Computed values

Q: What does CHGNet 0.3.0 (machine-learned potential) give for Rh2SnPb3 (Fmm2)?
A: The volume of the conventional unit cell (24 atoms) is 541.5 Å³.

Task: estimate the DFT (r2SCAN) result for HgZnSeTe (P3m1).
Answer: volume of the conventional unit cell 347.1 Å³, number of atoms in the cell 12 and volume per atom 28.92 Å³

Q: What does EAM (force field) give for PtAu (P4/mmm)?
A: The volume of the conventional unit cell (Z = 1) is 34.10 Å³.

Q: What does PET-OMat-S (machine-learned potential) give for TiRhCoGa (I-4m2)?
A: The volume of the conventional unit cell (Z = 2) is 108.3 Å³.

Task: estimate the DFT-PBEsol result for ScPd (Cmmm) (remark: doubtful: it relaxed to a cell whose proportions differ from the given one's by over 8%).
Answer: volume of the conventional unit cell 69.81 Å³ and number of atoms in the cell 4

Task: estimate the r2SCAN+U result for Li<sub>4</sub>Ni<sub>2</sub>Fe<sub>3</sub>CrO<sub>10</sub> (P-1).
Answer: volume of the conventional unit cell 179.8 Å³ and number of formula units Z 1

Q: What does PET-OMat-S (machine-learned potential) give for FeAu<sub>3</sub> (Pmmn)?
A: The volume of the conventional unit cell (8 atoms) is 133.5 Å³.

Task: estimate the DFT-PBEsol result for Ca<sub>2</sub>AlF<sub>8</sub> (C2/m).
Answer: volume of the conventional unit cell 277.2 Å³ and number of atoms in the cell 22

Task: estimate the PET-OMAD-S+D3(BJ) (machine-learned potential) result for 2H-tin(IV) sulfide.
Answer: volume of the conventional unit cell 63.00 Å³ and number of formula units Z 1

Q: What does DFT (r2SCAN) give for AgAsO<sub>2</sub> (P2<sub>1</sub>/m) (remark: doubtful: it relaxed to a cell whose proportions differ from the given one's by over 8%)?
A: The volume of the conventional unit cell is 118.1 Å³ and the number of atoms in the cell is 8.

Q: What does DFT (r2SCAN) give for Cu<sub>2</sub>BiScSe<sub>4</sub> (Amm2)?
A: The volume of the conventional unit cell (16 atoms) is 402.4 Å³.

Task: estimate the DFT (r2SCAN) result for Sr<sub>3</sub>Pd<sub>3</sub>In (Cmcm).
Answer: volume of the conventional unit cell 740.9 Å³ and number of atoms in the cell 28

Q: What does DFT-PBE give for InGa<sub>2</sub>Al<sub>2</sub>As<sub>5</sub> (Cm)?
A: The volume of the conventional unit cell is 495.8 Å³, the number of atoms in the cell is 20 and the volume per atom is 24.79 Å³.

Q: What does MACE-MPA-0 (machine-learned potential) give for Nb<sub>6</sub>V (R-3)?
A: The volume of the conventional unit cell (hexagonal axes, Z = 3) is 370.1 Å³.

Q: What does DFT (r2SCAN) give for Ti<sub>4</sub>WGe<sub>3</sub> (I4/mcm)?
A: The volume of the conventional unit cell is 502.4 Å³ and the number of formula units Z is 4.

Task: estimate the DFT-PBEsol result for In<sub>2</sub>PSb (P-4m2).
Answer: volume of the conventional unit cell 119.2 Å³ and number of formula units Z 1